1. tetragonal CuGaS₂ (110) with a rhombohedral BiAlO₃ (11-20) overlayer: r2SCAN+rVV10 shortest interatomic distance across the interface 1.84 Å
2. CeMg (P4/mmm): DFT-r2SCAN Ce 5d PDOS per atom integrated over occupied states 2.7, DOS-weighted average of E − EF over occupied Ce 5d states -1.12 eV, Ce 4f PDOS per atom integrated over occupied states 1.1, DOS-weighted average of E − EF over occupied Ce 4f states -0.47 eV
3. strontium yttrium rhodium antimonide (Sr₂YRh₄Sb₃) (P-4m2): DFT-r2SCAN CIELAB lightness L* 72, color coordinate a* 4, yellowness (b*) 0.00, chroma C* 4
4. EuMoO₄F (P2₁/c): DFT-r2SCAN avg. Bader charge (Eu) 2.26 e, avg. Bader charge (Mo) 2.77 e, avg. Bader charge (O) -1.06 e, avg. Bader charge (F) -0.78 e
5. TiSi₂C₃ (P3m1), at a pressure of 15 GPa: DFT-HSE06 computed lowest direct band-gap energy E_dir 2.018 eV
6. half-Heusler ScPdSb, O substitutional on Sb, in the growth limit that most favours this defect: r2SCAN with HSE06 band edges E_form (EF at midgap) 4.53 eV
7. glassy Ge₂₈As₂₇Te₂₆S₁₉: r2SCAN+rVV10 (remark: a learned potential made the glass) electronic dielectric constant 12.1, static relative permittivity 17.6
8. manganese iron boride (MnFeB₃) (Cmcm): PBEsol+DMFT largest paramagnetic-state d-shell local moment at long times 1.454 μB, instantaneous d-shell moment (maximum over sites) 2.296 μB
9. praseodymium rhodium carbide (PrRh₃C) (Pm-3m): DFT-HSE06 intrinsic thermopower at 300 K -5 uV/K, intrinsic thermopower at 600 K -8 uV/K, intrinsic thermopower at 900 K -7 uV/K
10. In-for-Si substitution at the graded interface of SiO₂ with (111)-oriented Si, sheet concentration of 1.95×10¹⁴ atoms/cm²: DFT-r2SCAN (remark: energies inside the insulator are largely the cost of charging the slab; an idealized interface; this method failed its lab check) energy of an interstitial in SiO₂ away from the interface, relative to the main interface site 0.68 eV
11. RbBaCuCl4 (P21/m): DFT-r2SCAN r2SCAN band gap without spin-orbit coupling 3.16 eV
12. I4/mmm Pt2Si(100) on Fm-3m CrN(100): r2SCAN+rVV10 shortest interatomic distance across the interface 1.78 Å, interface dipole 1.28 eV
13. hexagonal NdGa₂ (0001)/pyrochlore-type La₂Zr₂O₇ (110) interface: r2SCAN+rVV10 with HSE06 band edges (remark: this method failed a lab check: a barrier's change between two metals on one substrate; 4f levels left out) ΦBn 1.72 eV, ΦBp 3.82 eV
14. HfSn2F8 (C2/m), electrons: r2SCAN+SOC thermoelectric power at 600 K and a carrier density of 1e+18 cm⁻³ -713 uV/K, thermoelectric power at 600 K and a carrier density of 1e+19 cm⁻³ -515 uV/K, thermoelectric power at 600 K and a carrier density of 1e+20 cm⁻³ -317 uV/K, thermoelectric power at 600 K and a carrier density of 1e+21 cm⁻³ -123 uV/K
15. TbB₃O₆ (terbium metaborate) (Pbcn), 600 K: DFT-r2SCAN median heat-carrier speed in the most thermally conductive direction 2.9 km/s, median phonon lifetime (heat-carrying modes, κ_max direction) 0.65 ps
16. RbNa₂B₆O₁₀Cl (P2₁2₁2₁): r2SCAN shifted to the HSE06 gap direct absorption onset at α = 1 μm⁻¹ 7.07 eV, computed offset of the absorption onset above the band gap 0.25 eV, direct absorption onset at α = 10 μm⁻¹ 8.04 eV, direct absorption coefficient at 589 nm 0.00 per μm, ideal solar cell efficiency for a 0.5 μm thick absorber with direct absorption only 0.0 %
17. LaBiMgSiO6 (P21), wavelength: 589: HSE06 with independent particles, at long wavelengths n(0) (HSE06, IPA) 2.10, HSE06 independent-particle birefringence in the long-wavelength limit 0.029
18. PaOCl (C2/m): r2SCAN+rVV10 avg. Bader charge (Pa) 2.13 e, avg. Bader charge (O) -1.39 e, avg. Bader charge (Cl) -0.72 e
19. manganese palladium sulfide (Mn₃PdS₆) (R-3): DFT-r2SCAN bulk modulus 58 GPa
20. bismuth copper scandium sulfide (Bi₂CuScS₅) (Cmc2₁): r2SCAN+SOC (remark: The undoped crystal's own electrons and holes change the coefficient by 10 μV/K or more up to 10¹⁸ per cm³ at 600 K and up to 10¹⁹ at 900 K, and the second set's often at heavier doping and lower temperature too. Those values, of which some even have their sign reversed, hang on the gap, and on giving electrons and holes the same relaxation time. r2SCAN usually makes a gap too narrow) intrinsic thermopower at 600 K -192 uV/K, intrinsic thermopower at 900 K -145 uV/K
21. potassium sodium tin bromide (K₃Na₃SnBr₈) (R-3m): DFT-HSE06 computed smallest direct band-gap energy Eg,dir 4.12 eV, computed band gap including spin-orbit coupling 3.77 eV, computed Eg^dir (with SOC) 4.05 eV
22. Hf-Mn-Fe compound HfMnFe (Imma): DFT-r2SCAN (remark: metallic, and in good metals electrons carry most of the heat) B/G ratio 1.55, longitudinal sound velocity vL 4.68 km/s, vt 2.76 km/s, average acoustic velocity 3.06 km/s, TD 372 K, minimum lattice thermal conductivity κ_min 0.95 W/m·K
23. Ni3RhPt2 (P4/mmm): DFT-r2SCAN nearest-neighbour Ni–Rh distance 2.58 Å, nearest-neighbour Ni–Pt distance 2.61 Å
24. silver thorium chloride (Ag₂ThCl₆) (Pnnm): r2SCAN+rVV10 ΔEf -1.69 eV per atom